We ran r2SCAN+rVV10 with HSE06 band edges on P-3m1 CaO2H2(0001) on P42/nmc HgI2(001) and found that its ΔE<sub>v</sub> (film relative to the substrate) is 0.159 eV and its ΔE<sub>c</sub> (film relative to the substrate) is 4.53 eV.